First-principles data

r2SCAN+rVV10 run on orthorhombic TlAuSe (space group Imma) finished: interband onset = 0.43 eV, sunlight absorbed by an opaque piece = 60 %, daylight through a 10 nm film = 30 %, width of hyperbolic range = 0.00 eV, mean interband ε2 from 800 to 2500 nm = 3.8
r2SCAN+rVV10 run on rhombohedral KLuPo2 (space group R-3m) finished: energy of formation = -1.28 eV/atom
DFT (PBEsol) run on orthorhombic KAlSeTe (space group I212121), ε_[010] = +3.6%, uniaxial finished: energy relative to the unstrained cell = 4.584 meV/atom, uniaxial stress, positive in tension = 1.288 GPa
HSE06 hybrid DFT run on Zn3SnSe4 (space group I-42m) finished: energy of formation = -0.61 eV/atom